DFT results

| Formula | Symmetry | Functional | Result |
|---|---|---|---|
| CuSmBaS3 | Cmcm | DFT-r2SCAN | cell volume V 574.8 Å³; number of atoms in the cell 24 |
| Ga3B4Sb7 | R3m | DFT-r2SCAN | cell volume V (hexagonal axes, 42 atoms) 943.7 Å³; volume per atom 22.47 Å³ |
| Pd9Ag2Sb | P4/mmm | DFT-r2SCAN | cell volume V (Z = 1) 188.3 Å³ |
| MoTiSe4 | P-3m1 | r²SCAN+rVV10 | cell volume V 126.9 Å³; number of atoms in the cell 6 |